First-principles data

Within hybrid DFT (HSE06), Ga substituting for In in UIn3 (Pm-3m) (1 in 24) (remark: doubtful: the result may have an error that comes from the set-up or the analysis) is found to have a largest on-site spin moment of 2.564 Bohr magnetons.